Computed values

Q: What does r²SCAN give for a dilute substitutional B impurity at the N site (B_N) in ordered Zr0.125Ti0.875N (space group Fm-3m, cubic)?
A: The E_sol at the solubility limit is 0.61 eV and the volume change of the host lattice is 3.1 Å³ per solute atom.

Q: What does r²SCAN give for an isolated Ca solute atom in BaIr2Si2 (barium iridium silicide) (space group P21/c, monoclinic) (remark: it replaces Ba)?
A: The E_sol at the solubility limit is 0.62 eV and the volume change of the host lattice is -6.2 Å³ per solute atom.

Task: estimate the r²SCAN result for an isolated Ru solute atom in NbCrGe (niobium chromium germanide) (space group P-62m, hexagonal) (remark: it replaces Cr).
Answer: E_sol at the solubility limit 0.45 eV and volume change of the host lattice -0.1 Å³ per solute atom

Task: estimate the r²SCAN result for a dilute Si solute in A15 Nb3Al (space group Pm-3n) (remark: it replaces Al).
Answer: E_sol at the solubility limit 0.19 eV and volume change of the host lattice -3.1 Å³ per solute atom

Q: What does r²SCAN give for an isolated Ba solute atom in L10 CoPt (space group P4/mmm, tetragonal) (remark: it replaces Co)?
A: The E_sol at the solubility limit is 5.47 eV and the volume change of the host lattice is 23.3 Å³ per solute atom.

Task: estimate the r²SCAN result for an isolated S solute atom in V3B2 (vanadium boride) (space group P4/mbm, tetragonal) (remark: it replaces B).
Answer: E_sol at the solubility limit 1.09 eV and volume change of the host lattice 5.3 Å³ per solute atom

Task: estimate the r²SCAN result for an isolated Mn solute atom in Ta2Ni21B6 (tantalum nickel boride) (space group Fm-3m, cubic) (remark: it replaces Ni).
Answer: E_sol at the solubility limit -0.06 eV, volume change of the host lattice 2.4 Å³ per solute atom and magnetic moment of the solute atom 3.6 Bohr magnetons

Q: What does r²SCAN give for a dilute substitutional O impurity at the C site (O_C) in Ta3GaC2 (tantalum gallium carbide) (space group P63/mmc, hexagonal)?
A: The E_sol at the solubility limit is 1.97 eV and the volume change of the host lattice is 0.4 Å³ per solute atom.

Task: estimate the r²SCAN result for an isolated Ru solute atom in V5Ge3 (vanadium germanide) (space group I4/mcm, tetragonal) (remark: it replaces V).
Answer: E_sol at the solubility limit 0.16 eV and volume change of the host lattice 2.2 Å³ per solute atom

Q: What does r²SCAN give for an isolated Si solute atom in Ti2CN (space group P4/mmm, tetragonal) (remark: it replaces Ti)?
A: The E_sol at the solubility limit is 2.59 eV and the volume change of the host lattice is -2.9 Å³ per solute atom.

Q: What does r²SCAN give for a dilute O solute on C's site in Ta3AlC2 (space group P63/mmc)?
A: The E_sol at the solubility limit is 3.22 eV and the volume change of the host lattice is 0.4 Å³ per solute atom.

Q: What does r²SCAN give for an isolated Al solute atom in Ni-Pt-Zn-Sn compound NiPtZn3Sn2 (space group P63/mmc, hexagonal) (remark: it replaces Sn)?
A: The E_sol at the solubility limit is 0.40 eV and the volume change of the host lattice is -6.9 Å³ per solute atom.

Q: What does r²SCAN give for a dilute Al solute in LaB2C2 (space group P4/mbm) (remark: it replaces B)?
A: The E_sol at the solubility limit is 2.33 eV and the volume change of the host lattice is 13.5 Å³ per solute atom.

Q: What does r²SCAN give for an isolated Rh solute atom in La10Si8O3 (space group P6/mmm, hexagonal) (remark: it replaces Si)?
A: The E_sol at the solubility limit is 0.32 eV and the volume change of the host lattice is -1.3 Å³ per solute atom.

Task: estimate the r²SCAN result for an isolated S solute atom in Nb5Se4 (niobium selenide) (space group I4/m, tetragonal) (remark: it replaces Se).
Answer: E_sol at the solubility limit 0.11 eV and volume change of the host lattice -2.9 Å³ per solute atom

Q: What does r²SCAN give for an isolated As solute atom in A15-type V3Ge (remark: it replaces Ge)?
A: The E_sol at the solubility limit is 0.01 eV and the volume change of the host lattice is -0.9 Å³ per solute atom.

Task: estimate the r²SCAN result for a dilute O solute on N's site in Cr6CN2 (space group P-31m).
Answer: E_sol at the solubility limit 1.15 eV and volume change of the host lattice 2.0 Å³ per solute atom

Task: estimate the r²SCAN result for a dilute Bi solute in hexagonal WC (space group P-6m2) (remark: it replaces W).
Answer: E_sol at the solubility limit 8.07 eV and volume change of the host lattice 8.4 Å³ per solute atom

Task: estimate the r2SCAN+rVV10 result for a dilute Ge solute in HgTe (space group F-43m) (remark: it replaces Hg).
Answer: E_sol at the solubility limit 0.96 eV and volume change of the host lattice 6.6 Å³ per solute atom

Task: estimate the r²SCAN result for an isolated Y solute atom in Pt5Se4 (platinum selenide) (space group P21/c, monoclinic) (remark: it replaces Pt).
Answer: E_sol at the solubility limit 1.81 eV and volume change of the host lattice 13.9 Å³ per solute atom

Task: estimate the r²SCAN result for an isolated Ag solute atom in CuAu-I-type MnPt (remark: it replaces Mn).
Answer: E_sol at the solubility limit 0.08 eV and volume change of the host lattice 3.1 Å³ per solute atom

Q: What does r²SCAN give for an isolated Rh solute atom in gamma-Nb5Si3 (remark: it replaces Si)?
A: The E_sol at the solubility limit is 0.95 eV and the volume change of the host lattice is 1.6 Å³ per solute atom.